Sn3InZr5 (P63/mcm)
functional: r2SCAN
average volume of zirconium atoms by Bader partitioning: 17.4 Å^3
average volume of indium atoms by Bader partitioning: 23.9 Å^3
average volume of tin atoms by Bader partitioning: 29.7 Å^3

LaAg2LiCl6 (R3)
functional: r2SCAN+rVV10
average volume of lithium atoms by Bader partitioning: 3.8 Å^3
average volume of silver atoms by Bader partitioning: 19.9 Å^3
average volume of lanthanum atoms by Bader partitioning: 20.6 Å^3
average volume of chlorine atoms by Bader partitioning: 29.9 Å^3

Zn4Cr (I4/m)
functional: r2SCAN
average volume of chromium atoms by Bader partitioning: 13.0 Å^3
average volume of zinc atoms by Bader partitioning: 14.7 Å^3

Fe2KCsCl8 (C2/m)
functional: r2SCAN+U+rVV10
average volume of cesium atoms by Bader partitioning: 38.7 Å^3
average volume of potassium atoms by Bader partitioning: 22.3 Å^3
average volume of iron atoms by Bader partitioning: 11.2 Å^3
average volume of chlorine atoms by Bader partitioning: 34.2 Å^3

Mo3KSe3 (P63/m)
functional: r2SCAN
average volume of potassium atoms by Bader partitioning: 21.7 Å^3
average volume of molybdenum atoms by Bader partitioning: 14.7 Å^3
average volume of selenium atoms by Bader partitioning: 32.8 Å^3

In4Y3La4 (Immm)
functional: r2SCAN
average volume of lanthanum atoms by Bader partitioning: 31.0 Å^3
average volume of yttrium atoms by Bader partitioning: 20.6 Å^3
average volume of indium atoms by Bader partitioning: 39.7 Å^3

AlRh2Y (Fm-3m)
functional: r2SCAN
average volume of yttrium atoms by Bader partitioning: 12.6 Å^3
average volume of rhodium atoms by Bader partitioning: 21.8 Å^3
average volume of aluminum atoms by Bader partitioning: 9.8 Å^3

dysprosium (Im-3m)
functional: r2SCAN
average volume of dysprosium atoms by Bader partitioning: 32.0 Å^3

Sn2IrLa8 (C2/m)
functional: r2SCAN
average volume of lanthanum atoms by Bader partitioning: 29.3 Å^3
average volume of iridium atoms by Bader partitioning: 35.2 Å^3
average volume of tin atoms by Bader partitioning: 41.6 Å^3

C17H20O3 (P-1)
functional: r2SCAN+rVV10
average volume of carbon atoms by Bader partitioning: 8.7 Å^3
average volume of hydrogen atoms by Bader partitioning: 6.6 Å^3
average volume of oxygen atoms by Bader partitioning: 16.8 Å^3

CeTe2 (P4/nmm)
functional: r2SCAN+rVV10
average volume of cerium atoms by Bader partitioning: 21.8 Å^3
average volume of tellurium atoms by Bader partitioning: 35.6 Å^3

zinc metagermanate (Amm2)
functional: r2SCAN
average volume of zinc atoms by Bader partitioning: 10.4 Å^3
average volume of germanium atoms by Bader partitioning: 8.2 Å^3
average volume of oxygen atoms by Bader partitioning: 15.9 Å^3